Simulation summary

When PtTe2 [P-3m1] (+1% biaxial strain in the (0001) plane) is calculated with PBEsol, the electronic density of states near the Fermi level (within about 0.2 eV) is 0.434 states/eV per atom, the energy difference ΔE with respect to the unstrained lattice is 2.364 meV atom⁻¹ and the direction-averaged in-plane stress σip (positive for tension) is 1.650 GPa.
We ran r²SCAN on La3AuZn [Cmcm, No. 63] and found that its main component Vzz of the EFG tensor at Zn is -1.01 ×10²¹ V/m², its EFG asymmetry parameter η at the Zn site is 0.03, its Zn quadrupolar coupling magnitude is 2.97 MHz and its frequency of the uppermost Zn NQR line is 0.889 MHz.
We ran r²SCAN on SrF [Fddd, No. 70] and found that its number of electrons per f.u. not assigned to any atom is 0.27.
When Y3GaO6 [Cmc21] is calculated with r²SCAN, the lowest Γ-point phonon frequency excluding acoustic modes (imaginary reported as negative) is 93.43 1/cm.